Computed values

r2SCAN with HSE06 band edges gives Zr_i in antipolar orthorhombic ZrO2 (remark: further charges may be stable) a no. of unpaired electrons for defect charge +5 of 1, a no. of unpaired electrons for defect charge +4 of 0.00, a no. of unpaired electrons for defect charge +3 of 1, a no. of unpaired electrons for defect charge +2 of 2, a no. of unpaired electrons for defect charge +1 of 1 and a no. of unpaired electrons for defect charge 0 of 0.00.
r2SCAN with HSE06 band edges predicts that N on Zn's site in wurtsalt ZnZrN2 in P3m1 has a no. of unpaired electrons for defect charge +3 of 0.00, a no. of unpaired electrons for defect charge -1 of 0.00, a no. of unpaired electrons for defect charge -2 of 1 and a no. of unpaired electrons for defect charge -3 of 0.00.
r2SCAN+rVV10 with HSE06 band edges gives V_S in δ-GeS2 (site 16d at 0 0.25 0.01) (remark: further charges may be stable) a no. of unpaired electrons for defect charge +2 of 0.00, a no. of unpaired electrons for defect charge 0 of 0.00, a no. of unpaired electrons for defect charge -1 of 1 and a no. of unpaired electrons for defect charge -2 of 0.00.
r2SCAN with HSE06 band edges predicts that Ge on P's site in Cu4SnP10 in R3m (site 9b at 0.17 0.83 0.33) has a no. of unpaired electrons for defect charge 0 of 1 and a no. of unpaired electrons for defect charge -1 of 0.00.